Calculated properties

With hybrid DFT (HSE06), we obtain for O vacancy in CaTiTeO6 (P312) (remark: further charges may be stable) a transition level above valence band (+2/0) of 2.26 eV and a transition level below conduction band (+2/0) of 2.03 eV.
Calculations on PaFeAsO₅ (C2/c, #15) with r2SCAN+U yield an energy of formation of -2.32 eV/atom.